Computed values

Compound, Symmetry, Theory, Result
Hg3Zn2Se2Te3, "Cm, monoclinic", Stillinger-Weber (force field), unit-cell volume 578.8 Å³; number of formula units Z 2; volume per atom 28.94 Å³
NaGe, "C2/c, monoclinic", r²SCAN+rVV10, unit cell volume 762.6 Å³; number of formula units Z 16
Ag2InGaS4, I-4, r2SCAN meta-GGA, unit cell volume 368.6 Å³; number of formula units Z 2
MgBi2Te4, "R-3m, rhombohedral", optB86b-vdW, unit cell volume (hexagonal axes) 678.4 Å³; number of formula units Z 3; volume per atom 32.31 Å³